{"compound": "Ti3Pt/ZnSe (110) Schottky junction", "method": "r²SCAN with HSE06 band edges", "remark": "this method failed its lab check", "n-type Schottky barrier height [eV]": 0.54, "p-type Schottky barrier height [eV]": 1.75}